First-principles data

PBEsol+DMFT gives β-Cr2N [P-31m, trigonal] an electronic heat capacity coefficient γ of 12.366 mJ/(mol K²).

PBEsol+DMFT predicts that V3Co2 [P4/mmm] has an electronic heat capacity coefficient γ of 51.45 mJ/(mol K²).

PBEsol+DMFT predicts that tetragonal AlRu2Sc3 [P4/mmm, tetragonal] has an electronic heat capacity coefficient γ of 7.974 mJ/(mol K²).

PBEsol+DMFT predicts that monoclinic FeV2 [C2/c, monoclinic] (cell parameters taken from Mn2Fe) has an electronic heat capacity coefficient γ of 11.754 mJ/(mol K²).

PBEsol+DMFT predicts that cubic Rh2ZrSc [Fm-3m, cubic] has an electronic heat capacity coefficient γ of 8.836 mJ/(mol K²).

PBEsol+DMFT predicts that Ru2CoPt4Ag [P4/mmm] has an electronic heat capacity coefficient γ of 81.52 mJ/(mol K²).

PBEsol+DMFT gives orthorhombic Zn3Ag3PdCo2Sc3 [Imm2, orthorhombic] an electronic heat capacity coefficient γ of 30.46 mJ/(mol K²).

PBEsol+DMFT gives orthorhombic Au4Ni [Immm, orthorhombic] (cell parameters taken from PdAu4) an electronic heat capacity coefficient γ of 12.860 mJ/(mol K²).

PBEsol+DMFT gives rhombohedral Si2HfVN4 [R3m, rhombohedral] an electronic heat capacity coefficient γ of 26.776 mJ/(mol K²).

PBEsol+DMFT predicts that MgCoGe [P4/nmm] (-0.75% biaxial strain in the (001) plane) has an electronic heat capacity coefficient γ of 4.617 mJ/(mol K²).

PBEsol+DMFT predicts that tetragonal Fe2WCSn [P4/mmm, tetragonal] ((001)-plane biaxial strain: -2%) has an electronic heat capacity coefficient γ of 86.90 mJ/(mol K²).

PBEsol+DMFT predicts that cubic GaInTiY [F-43m, cubic] (cell parameters taken from YScInGa) has an electronic heat capacity coefficient γ of 28.704 mJ/(mol K²).

PBEsol+DMFT predicts that TiVN [P3m1] has an electronic heat capacity coefficient γ of 2.844 mJ/(mol K²).

PBEsol+DMFT gives orthorhombic Mn2ScB6 [Immm, orthorhombic] an electronic heat capacity coefficient γ of 21.492 mJ/(mol K²).

PBEsol+DMFT predicts that rhombohedral PtCo3Rh [R3m, rhombohedral] has an electronic heat capacity coefficient γ of 74.20 mJ/(mol K²).

PBEsol+DMFT gives tetragonal RhIrFe2Ti4 [P4/nmm, tetragonal] (superlattice, 2/2 stacking) an electronic heat capacity coefficient γ of 38.776 mJ/(mol K²).

PBEsol+DMFT predicts that the (010) surface of RuRhPtAl3 [Amm2] (4.2 Å film) has an electronic heat capacity coefficient γ of 8.880 mJ/(mol K²).

PBEsol+DMFT gives LaRhGeO [P4/nmm] an electronic heat capacity coefficient γ of 3.272 mJ/(mol K²).

PBEsol+DMFT predicts that NiTe5 [P2/m] has an electronic heat capacity coefficient γ of 7.038 mJ/(mol K²).

PBEsol+DMFT predicts that rhombohedral Al4Ti [R-3m, rhombohedral] has an electronic heat capacity coefficient γ of 7.010 mJ/(mol K²).

PBEsol+DMFT predicts that Mg3TiAg4 [P4/mmm] (on the lattice of Mg3ScAg4) has an electronic heat capacity coefficient γ of 16.560 mJ/(mol K²).

PBEsol+DMFT predicts that tetragonal TiHfSi [I4/mmm, tetragonal] has an electronic heat capacity coefficient γ of 8.247 mJ/(mol K²).

PBEsol+DMFT predicts that tetragonal VYGe [P4/nmm, tetragonal] has an electronic heat capacity coefficient γ of 15.708 mJ/(mol K²).

PBEsol+DMFT gives tetragonal CoV2 [I4/mcm, tetragonal] an electronic heat capacity coefficient γ of 10.788 mJ/(mol K²).

PBEsol+DMFT predicts that NbS3 [Cmcm] has an electronic heat capacity coefficient γ of 2.968 mJ/(mol K²).

PBEsol+DMFT predicts that tetragonal Rh4Cr3Mo [I4/mmm, tetragonal] (remark: not the ground state) has an electronic heat capacity coefficient γ of 23.784 mJ/(mol K²).

PBEsol+DMFT gives orthorhombic RuIr [Pmma, orthorhombic] an electronic heat capacity coefficient γ of 4.506 mJ/(mol K²).

PBEsol+DMFT predicts that trigonal VW3Se3Te5 [P3m1, trigonal] has an electronic heat capacity coefficient γ of 22.48 mJ/(mol K²).

PBEsol+DMFT gives orthorhombic PtPdW [Cmcm, orthorhombic] an electronic heat capacity coefficient γ of 4.095 mJ/(mol K²).

PBEsol+DMFT gives a (101)-oriented slab of AlCr4V (around 8 angstroms thick, outermost chromium swapped out for tungsten) an electronic heat capacity coefficient γ of 15.234 mJ/(mol K²).

PBEsol+DMFT gives trigonal TiHf3C2Si2 [P3m1, trigonal] an electronic heat capacity coefficient γ of 7.368 mJ/(mol K²).

PBEsol+DMFT gives orthorhombic CoTeI [Pmmn, orthorhombic] (uniaxial [100] strain of +1.6%) an electronic heat capacity coefficient γ of 3.783 mJ/(mol K²).